Computed values

According to r2SCAN, Ba3Zn5In2O11 in F-43m, no. 216 has a mean on site force constant (Ba) of 91 N/m, a mean on site force constant (Zn) of 192 N/m, a mean on site force constant (In) of 256 N/m and a mean on site force constant (O) of 165 N/m.
At the r2SCAN level, Pt2CoSi in Fmmm, no. 69 shows a density of 14.78 g/cm³, a mean distance to the nearest neighbour of 2.435 Å, a lattice constant a of 7.342 Å, a lattice constant b of 7.389 Å, a lattice constant c of 7.906 Å and a mean distance from the Co site to its 2 nearest neighbours of 2.341 Å.